Calculated properties

Within Boltzmann equation in r2SCAN, Al3CrS6 [R3] (remark: without scattering by spins) is found to have a max-to-min anisotropy ratio of the phonon thermal conductivity at 300 K from r²SCAN BTE calculations of 1.46, a lowest principal lattice thermal conductivity at 300 K from the phonon Boltzmann equation with r2SCAN force constants of 5.32 W/m·K, a lattice thermal conductivity (κ_xx + κ_yy + κ_zz)/3 at 300 K (r2SCAN, BTE) of 6.97 W/m·K and a direction-averaged κ_L (r2SCAN, 300 K, 20 nm grains) of 3 W/m·K.
Ba4Zn3Ga [Pmm2] was studied in r2SCAN meta-GGA, where its compression modulus equals 24 GPa.
half-Heusler ScPdSb was studied in r2SCAN with spin–orbit coupling (remark: The undoped crystal's own electrons and holes change the coefficient by 10 μV/K or more up to 10¹⁸ per cm³ at 300 K, up to 10¹⁹ at 600 K and up to 10²⁰ at 900 K, and the second set's often at heavier doping and lower temperature too. Those values hang on the gap, and on giving electrons and holes the same relaxation time. HSE06 gives these bands a gap of 0.40 eV), where its relaxation-time-normalized electrical conductivity of the undoped crystal at 300 K equals 0.021 ×10¹⁸ per Ω m s, its relaxation-time-normalized electrical conductivity of the undoped crystal at 600 K equals 0.79 ×10¹⁸ per Ω m s and its relaxation-time-normalized electrical conductivity of the undoped crystal at 900 K equals 3.3 ×10¹⁸ per Ω m s.
Within MACE-MPA-0 (machine-learned potential), YZnSn2 [P4/nmm] ((001) biaxial strain, ε = -1%) is found to have a lowest zone-center optical phonon frequency (negative if imaginary) of 49.94 1/cm.